DFT results

We ran r²SCAN+SOC on MgZn3Te4 in I-42m and found that its intrinsic carrier concentration at 900 K is 3.7e+14 cm^-3.
When rhombohedral Nb2Ru3Sn2 in #160 is calculated with HSE06+SOC, the intrinsic carrier concentration at 600 K is 9.1e+16 cm^-3 and the intrinsic carrier concentration at 900 K is 1.8e+18 cm^-3.
When CaZnSn in P63/mmc is calculated with r²SCAN+SOC (remark: The undoped crystal's own electrons and holes change the coefficient by 10 μV/K or more up to 10²⁰ per cm³ at 300 K, up to 10²⁰ at 600 K and up to 10²⁰ at 900 K, and the second set's often at heavier doping and lower temperature too. Those values, of which some even have their sign reversed, hang on the overlap, and on giving electrons and holes the same relaxation time. r2SCAN can close a real gap. HSE06 gives these bands no gap), the intrinsic carrier concentration at 300 K is 1.8e+20 cm^-3, the intrinsic carrier concentration at 600 K is 2.2e+20 cm^-3 and the intrinsic carrier concentration at 900 K is 2.8e+20 cm^-3.
We ran HSE06+SOC on monoclinic HfTiS6 in #6 and found that its intrinsic carrier concentration at 900 K is 2.1e+16 cm^-3.
We ran r²SCAN+SOC on orthorhombic BiScO4 in #65 (remark: The undoped crystal's own electrons and holes change the coefficient by 10 μV/K or more up to 10¹⁹ per cm³ at 900 K, and the second set's often at heavier doping and lower temperature too. Those values, of which some even have their sign reversed, hang on the gap, and on giving electrons and holes the same relaxation time. r2SCAN usually makes a gap too narrow. HSE06 gives these bands a gap of 1.80 eV) and found that its intrinsic carrier concentration at 600 K is 2.2e+16 cm^-3 and its intrinsic carrier concentration at 900 K is 5.6e+17 cm^-3.
We ran r²SCAN+SOC on HgZnTe2 in P-4m2 (remark: The undoped crystal's own electrons and holes change the coefficient by 10 μV/K or more up to 10¹⁸ per cm³ at 600 K and up to 10¹⁹ at 900 K, and the second set's often at heavier doping and lower temperature too. Those values, of which some even have their sign reversed, hang on the gap, and on giving electrons and holes the same relaxation time. r2SCAN usually makes a gap too narrow. HSE06 gives these bands a gap of 0.67 eV) and found that its intrinsic carrier concentration at 300 K is 3e+15 cm^-3, its intrinsic carrier concentration at 600 K is 2.1e+17 cm^-3 and its intrinsic carrier concentration at 900 K is 1.3e+18 cm^-3.
We ran HSE06+SOC on tetragonal MgHfPd2Bi2 in #122 and found that its intrinsic carrier concentration at 300 K is 7.6e+18 cm^-3, its intrinsic carrier concentration at 600 K is 2.8e+19 cm^-3 and its intrinsic carrier concentration at 900 K is 6.2e+19 cm^-3.
We ran HSE06+SOC on orthorhombic InAsSe in #62 and found that its intrinsic carrier concentration at 600 K is 3.5e+14 cm^-3 and its intrinsic carrier concentration at 900 K is 3.7e+16 cm^-3.
When orthorhombic Ba2BiInSe5 in #36 is calculated with HSE06+SOC, the intrinsic carrier concentration at 900 K is 4.9e+15 cm^-3.
We ran r²SCAN+SOC on rhombohedral CaMgIn4S8 in #160 (remark: The undoped crystal's own electrons and holes change the coefficient by 10 μV/K or more up to 10¹⁸ per cm³ at 900 K, and the second set's often at heavier doping and lower temperature too. Those values hang on the gap, and on giving electrons and holes the same relaxation time. r2SCAN usually makes a gap too narrow. HSE06 gives these bands a gap of 1.52 eV) and found that its intrinsic carrier concentration at 600 K is 1.2e+15 cm^-3 and its intrinsic carrier concentration at 900 K is 9.4e+16 cm^-3.
When tetragonal Cd2OTe in #122 is calculated with HSE06+SOC, the intrinsic carrier concentration at 300 K is 3.1e+15 cm^-3, the intrinsic carrier concentration at 600 K is 5.3e+17 cm^-3 and the intrinsic carrier concentration at 900 K is 3.6e+18 cm^-3.
When La2HfN2S2 in I4/mmm is calculated with HSE06+SOC, the intrinsic carrier concentration at 900 K is 2.3e+15 cm^-3.
When monoclinic Ba3SrCa2Te6 in #12 is calculated with r²SCAN+SOC, the intrinsic carrier concentration at 900 K is 3.1e+15 cm^-3.
When Hg2GeSiP4 in I-4 is calculated with HSE06+SOC, the intrinsic carrier concentration at 900 K is 3.9e+15 cm^-3.
We ran HSE06+SOC on orthorhombic CaBi2O4 in #74 and found that its intrinsic carrier concentration at 900 K is 1.7e+15 cm^-3.
When orthorhombic ZrGeTeSe3 in #36 is calculated with r²SCAN+SOC (remark: The undoped crystal's own electrons and holes change the coefficient by 10 μV/K or more up to 10¹⁸ per cm³ at 600 K and up to 10¹⁹ at 900 K, and the second set's often at heavier doping and lower temperature too. Those values hang on the gap, and on giving electrons and holes the same relaxation time. r2SCAN usually makes a gap too narrow. HSE06 gives these bands a gap of 0.86 eV), the intrinsic carrier concentration at 300 K is 3.7e+14 cm^-3, the intrinsic carrier concentration at 600 K is 2.5e+17 cm^-3 and the intrinsic carrier concentration at 900 K is 3.1e+18 cm^-3.
We ran r²SCAN+SOC on monoclinic Ag2GeS3 in #9 (remark: The undoped crystal's own electrons and holes change the coefficient by 10 μV/K or more up to 10¹⁹ per cm³ at 900 K, and the second set's often at heavier doping and lower temperature too. Those values, of which some even have their sign reversed, hang on the gap, and on giving electrons and holes the same relaxation time. r2SCAN usually makes a gap too narrow. HSE06 gives these bands a gap of 1.54 eV) and found that its intrinsic carrier concentration at 600 K is 1.1e+16 cm^-3 and its intrinsic carrier concentration at 900 K is 4e+17 cm^-3.
We ran r²SCAN+SOC on orthorhombic In4SeS3 in #31 (remark: The undoped crystal's own electrons and holes change the coefficient by 10 μV/K or more up to 10¹⁸ per cm³ at 900 K, and the second set's often at heavier doping and lower temperature too. Those values hang on the gap, and on giving electrons and holes the same relaxation time. r2SCAN usually makes a gap too narrow. HSE06 gives these bands a gap of 1.48 eV) and found that its intrinsic carrier concentration at 600 K is 2.2e+15 cm^-3 and its intrinsic carrier concentration at 900 K is 1.6e+17 cm^-3.
When tetragonal Ag2InGaSe4 in #82 is calculated with HSE06+SOC, the intrinsic carrier concentration at 600 K is 1.9e+14 cm^-3 and the intrinsic carrier concentration at 900 K is 1.8e+16 cm^-3.
We ran r²SCAN+SOC on NbRhGe in Pnma (remark: The undoped crystal's own electrons and holes change the coefficient by 10 μV/K or more up to 10²¹ per cm³ at 300 K, up to 10²¹ at 600 K and up to 10²¹ at 900 K, and the second set's often at heavier doping and lower temperature too. Those values hang on the overlap, and on giving electrons and holes the same relaxation time. HSE06 gives these bands no gap) and found that its intrinsic carrier concentration at 300 K is 4.6e+20 cm^-3, its intrinsic carrier concentration at 600 K is 6.4e+20 cm^-3 and its intrinsic carrier concentration at 900 K is 9.5e+20 cm^-3.
When monoclinic Cu2MgIn2S5 in #8 is calculated with r²SCAN+SOC (remark: The undoped crystal's own electrons and holes change the coefficient by 10 μV/K or more up to 10¹⁹ per cm³ at 600 K and up to 10¹⁹ at 900 K, and the second set's often at heavier doping and lower temperature too. Those values, of which some even have their sign reversed, hang on the gap, and on giving electrons and holes the same relaxation time. r2SCAN usually makes a gap too narrow), the intrinsic carrier concentration at 300 K is 3.7e+15 cm^-3, the intrinsic carrier concentration at 600 K is 5.5e+17 cm^-3 and the intrinsic carrier concentration at 900 K is 3.9e+18 cm^-3.
When monoclinic NbP2 in #12 is calculated with HSE06+SOC, the intrinsic carrier concentration at 300 K is 4.1e+19 cm^-3, the intrinsic carrier concentration at 600 K is 6.6e+19 cm^-3 and the intrinsic carrier concentration at 900 K is 1.1e+20 cm^-3.
When pyrochlore Nd2Pt2O7 is calculated with r²SCAN+SOC (remark: The undoped crystal's own electrons and holes change the coefficient by 10 μV/K or more up to 10¹⁸ per cm³ at 900 K, and the second set's often at heavier doping and lower temperature too. Those values hang on the gap, and on giving electrons and holes the same relaxation time. r2SCAN usually makes a gap too narrow. In the DFT code and without spin-orbit coupling, HSE06 gives these bands a gap of 2.67 eV; The holes are so heavy that they may hop rather than move in bands, which the calculation assumes), the intrinsic carrier concentration at 900 K is 2.4e+17 cm^-3.
When monoclinic Sr2PdZrO6 in #14 is calculated with r²SCAN+SOC (remark: The undoped crystal's own electrons and holes change the coefficient by 10 μV/K or more up to 10¹⁸ per cm³ at 900 K, and the second set's often at heavier doping and lower temperature too. Those values hang on the gap, and on giving electrons and holes the same relaxation time. r2SCAN usually makes a gap too narrow. HSE06 gives these bands a gap of 2.92 eV), the intrinsic carrier concentration at 900 K is 4.1e+16 cm^-3.